Formula & Space group & System & Functional & Remark & Formation energy [eV/atom] \\
\hline
monoclinic TlEuOs$_{2}$O$_{8}$ & C2/c & - & r²SCAN & - & -1.6 \\
AlAs$_{0.754}$P$_{0.246}$ & F$\bar{4}$3m & random solid solution & r²SCAN & - & -0.7 \\
tetragonal CrRh$_{6}$Ir & P4/mmm & - & r²SCAN & - & -0.1 \\
monoclinic ordered Cd$_{0.6}$Zn$_{0.4}$S$_{0.6}$Te$_{0.4}$ & Cm & - & HSE06 & - & -0.7 \\
triclinic RbAmI$_{6}$ & P$\bar{1}$ & - & r²SCAN+rVV10 & - & -1.1 \\
hexagonal Mg$_{2}$Pt$_{3}$Ge & P6$_{3}$/mmc & - & r²SCAN & - & -0.7 \\
cubic ordered Hf$_{0.5}$Ti$_{0.5}$V$_{2}$ & F$\bar{4}$3m & - & r²SCAN & - & 0.1 \\
Y2Au4GaAl3 & P-4m2 & - & r²SCAN & - & -0.8 \\
Ca0.5Sr0.5SnO3 & Pnma & random alloy & r²SCAN & - & -2.5 \\
tetragonal Ni$_{9}$ZnSn$_{2}$ & P4/mmm & - & r²SCAN & - & -0.1 \\
Ni3Ga & Pm-3m & - & r²SCAN & - & -0.3 \\
rhombohedral ordered In$_{0.4}$Al$_{0.6}$P$_{0.8}$Sb$_{0.2}$ & R3m & - & r²SCAN & - & -0.4 \\
Li4SmTb3Se8 & R-3m & - & r²SCAN & - & -2.0 \\
orthorhombic TaRuPtCu & Pmmm & - & MACE-MPA-0 (machine-learned potential) & - & -0.4 \\
monoclinic TiCu$_{3}$P$_{2}$ & P2$_{1}$/c & - & r²SCAN+rVV10 & - & -0.5 \\
IrAs0.75P2.25 & Im-3 & random alloy & r²SCAN & - & -0.7 \\
tetragonal Li$_{3}$BiTe$_{4}$ & I4/mmm & - & HSE06 & doubtful: it includes the strain energy of another functional's geometry & -0.5 \\
orthorhombic Sr$_{3}$Hf$_{2}$O$_{7}$ & Ccce & - & r²SCAN+rVV10 & - & -3.6 \\
monoclinic Mg$_{2}$TaPd$_{8}$ & C2/m & - & r²SCAN & - & -0.5 \\
orthorhombic Ag$_{6}$Au$_{2}$Sb & Immm & - & r²SCAN & - & 0.0 \\
rhombohedral Sc$_{3}$AuZn$_{8}$ & R3m & - & r²SCAN & - & -0.4 \\
tetragonal YPd$_{2}$SiP & I4mm & - & SevenNet-l3i5 (machine-learned potential) & - & -1.0 \\
orthorhombic Co$_{2}$NiGa$_{2}$ & Cmcm & - & r²SCAN & - & -0.2 \\
hexagonal NbIrP & P$\bar{6}$2m & - & r²SCAN & - & -0.8 \\